Computed values

With LDA, we obtain for Nb1 Ni4 (I4/m, #87) a unit cell volume of 113.1 Å³, a number of atoms in the cell of 10 and a volume per atom of 11.31 Å³.
Calculations on C14H11N2NdO11 (P-1) with r²SCAN+rVV10 yield a unit-cell volume of 766.0 Å³ and a number of atoms in the cell of 78.
Calculations on Ru2AsSe (Pmm2) with LDA yield a unit cell volume of 63.38 Å³ and a number of atoms in the cell of 4.
Calculations on Co1 Ga8 Sc2 (P4/mmm, #123) with r2SCAN yield a unit cell volume of 177.6 Å³ and a number of formula units Z of 1.
Calculations on P2 Pd2 Sr1 (P4/mmm, #123) with r²SCAN-L yield a cell volume of 90.48 Å³ and a number of formula units Z of 1.
With r2SCAN, we obtain for lead aluminate (PbAl2O4) (Ama2, #40) a volume of the unit cell of 398.4 Å³ and a number of atoms in the cell of 28.
Calculations on Al2 B1 N1 P2 (Cm, #8) with LDA yield a unit cell volume (Z = 2) of 162.4 Å³.
Calculations on zinc-blende GaP (F-43m) with PBE yield a volume of the unit cell of 166.9 Å³ and a number of atoms in the cell of 8.